r2SCAN run on FrCs3At4 (Im-3m) finished: volume of the conventional unit cell = 852.5 Å³, number of formula units Z = 2
r2SCAN run on MoBe₄N₄ (P6₃/mmc) finished: volume of the conventional unit cell = 139.7 Å³, number of formula units Z = 2
r2SCAN run on Bi3O4Cl (C2/c) finished: volume of the conventional unit cell (Z = 4) = 610.9 Å³
PBEsol+D3(BJ) run on InCuC₂O₆ (R3̄) finished: volume of the conventional unit cell (hexagonal axes) = 306.3 Å³, number of formula units Z = 3, volume per atom = 10.21 Å³
rVV10 run on ThCo2 (P6/mmm) finished: volume of the conventional unit cell = 54.91 Å³, number of atoms in the cell = 3
r2SCAN run on FeMn₅V₄ (P4/mmm) finished: volume of the conventional unit cell = 130.9 Å³, number of formula units Z = 1, volume per atom = 13.09 Å³
GFN1-xTB (tight binding) run on Ge₅C₃ (P4̄3m) finished: volume of the conventional unit cell = 122.5 Å³, number of formula units Z = 1
LDA run on RuV₂ (P3̄m1) finished: volume of the conventional unit cell = 76.42 Å³, number of formula units Z = 2
PBE run on ZnBr2 (I41/acd) (remark: it relaxed far from the starting structure) finished: volume of the conventional unit cell (Z = 32) = 3505 Å³, volume per atom = 36.51 Å³
r2SCAN run on FeNiGe (P63/mmc) finished: volume of the conventional unit cell (6 atoms) = 72.78 Å³, volume per atom = 12.13 Å³
r2SCAN run on chalcopyrite GaLiTe₂ finished: volume of the conventional unit cell (Z = 4) = 480.2 Å³
PBEsol run on MnCaS₂O₈ (C2/m) finished: volume of the conventional unit cell (24 atoms) = 308.7 Å³, volume per atom = 12.86 Å³
r2SCAN+rVV10 run on SnHf₂O₅ (Pnma) finished: volume of the conventional unit cell = 472.0 Å³, number of atoms in the cell = 32
rigid-ion Morse (force field) run on TiO₂ (P3₁21) finished: volume of the conventional unit cell = 172.7 Å³, number of atoms in the cell = 9
r2SCAN run on Ga₂Pd₃La (P6/mmm) finished: volume of the conventional unit cell = 109.7 Å³, number of atoms in the cell = 6
PET-OMat-S (machine-learned potential) run on LiCsSe₂ (P6₃/mmc) finished: volume of the conventional unit cell = 265.9 Å³, number of formula units Z = 2
r2SCAN run on CdCu₂SiSe₂Te₂ (C2) finished: volume of the conventional unit cell (Z = 2) = 402.1 Å³, volume per atom = 25.13 Å³
OFR2 run on CoCuAl2 (P4/mmm) finished: volume of the conventional unit cell = 47.98 Å³, number of formula units Z = 1
PET-MAD-S 1.6 (machine-learned potential) run on Cu₃PBi (P6̄m2) finished: volume of the conventional unit cell (Z = 1) = 97.66 Å³
r2SCAN+SOC run on Al₃GaP₂Sb₂ (R3m) finished: volume of the conventional unit cell (hexagonal axes) = 593.6 Å³, number of formula units Z = 3
PBE run on BiLiO₃ (R3̄) finished: volume of the conventional unit cell (hexagonal axes) = 391.5 Å³, number of formula units Z = 6, volume per atom = 13.05 Å³
MACE-MPA-0 (machine-learned potential) run on PbLi (Fd3̄m) finished: volume of the conventional unit cell = 412.3 Å³, number of atoms in the cell = 16
r2SCAN run on orthorhombic FeMnP finished: volume of the conventional unit cell = 139.0 Å³, number of formula units Z = 4, volume per atom = 11.58 Å³
SevenNet-l3i5 (machine-learned potential) run on PdNi₃ (Pmmn) finished: volume of the conventional unit cell = 96.58 Å³, number of formula units Z = 2